Computed values

| formula | space group | functional | result |
|---|---|---|---|
| BiNbO4 (bismuth niobium oxide) | Pnc2 | r2SCAN+U | volume of the conventional unit cell 164.5 Å³; number of atoms in the cell 12; volume per atom 13.71 Å³ |
| Os4SiGe3 | R3 | SevenNet-0 (machine-learned potential) | unit cell volume (hexagonal axes) 349.0 Å³; number of formula units Z 3; volume per atom 14.54 Å³ |